With vdW-DF-C09, we obtain for CdZnTe2 [P3m1] a formation energy of -0.26 eV/atom.
Calculations on the neutral sulfur self-interstitial in Hf3ZrS7Te [Pm] (simulation box of 24 atoms) with MGGAC (remark: doubtful: the average over energy may be far from the value at the Fermi level itself, and can even change the other way) yield a density of states within about 0.4 eV of the Fermi level of 0.072 states/eV per atom.
Calculations on Zr4CoAg [P4/mcc] with DFT (r2SCAN) yield a volume of 19.9 Å³/atom.
Calculations on ZrTaFe2Ir2Ga2 [P-4m2] with optB86b-vdW yield a density of states within about 0.2 eV of the Fermi level of 0.320 states/eV per atom, a spin polarisation near the Fermi level of 70.68 % and a largest spin moment on one atom of 0.555 μB.
With r²SCAN with HSE06 band edges, we obtain for Mo2N on AlN(000-1) (remark: this method failed its lab check) an electron barrier of 3.07 eV and a hole barrier of 2.53 eV.
With DFT (r2SCAN), we obtain for Sc4Mn2Zn3C3 [C2/c] a formation energy of -0.41 eV/atom.
With DFT (r2SCAN), we obtain for BaPtGa6 [P4/mmm] (remark: metallic, and in good metals electrons carry most of the heat) a bulk over shear modulus of 2.02, a longitudinal sound speed of 4.01 km/s, a transverse sound speed of 2.19 km/s, a mean sound speed of 2.44 km/s, a Debye temperature of 267 K and a minimum lattice thermal conductivity of 0.63 W/(m K).
With r²SCAN+rVV10, we obtain for Cs2AgHoCl6 [Fm-3m] (remark: 4f levels left out) an energy above hull of 0.0 meV/atom and a density of 4.19 g/cm³.
Calculations on ZnIn2MnO6 [R3] with DFT (r2SCAN) yield a largest spin moment on one atom of 2.675 μB.
With DFT (r2SCAN), we obtain for CsHS2O7 [P-1] a strongest infrared line of 2797 cm-1, a strongest infrared line's intensity of 3366 km/mol, a total infrared intensity of 8470 km/mol and a highest polar longitudinal frequency of 2875 cm-1.
Calculations on SiC4H8Br4 [P21/m] with diffusion Monte Carlo on cohesion (with LDA's fixed nodes) yield a cohesive energy by diffusion Monte Carlo of 3.85 eV per atom.
With DFT (r2SCAN), we obtain for MnFeAl [I4mm] a field gradient Vzz (Al) of -0.62 ×10²¹ V/m², a field gradient's asymmetry (Al) of 0.00, a quadrupole coupling size (Al) of 2.19 MHz and a highest NQR line (Al) of 0.656 MHz.